First-principles data

When Ga3NPBi (P1) is calculated with HSE06, the volume is 19.7 Å³/atom.
When Sc4C3 (scandium carbide) (I-43d) is calculated with HSE06, the volume is 13.3 Å³/atom.
When VCo2Ni8 intermetallic (C2/m) is calculated with r²SCAN, the volume is 10.7 Å³/atom.
When NbIrP (niobium iridium phosphide) (P-62m) is calculated with r²SCAN, the volume is 14.5 Å³/atom.
When La2ScAu3Ge4 (lanthanum scandium gold germanide) (P-4m2) is calculated with r²SCAN, the volume is 21.6 Å³/atom.
We ran PBEsol on Cr3Ni intermetallic (Pm-3n) ((001) in-plane biaxial strain of -0.5%) and found that its volume is 10.9 Å³/atom.
When Cd2GeSiBi4 (I-4) is calculated with SOGGA, the volume is 33.2 Å³/atom.
We ran r²SCAN+rVV10 on TaNb3As2P2 (Cm) ((001) in-plane biaxial strain of +2.25%) and found that its volume is 17.2 Å³/atom.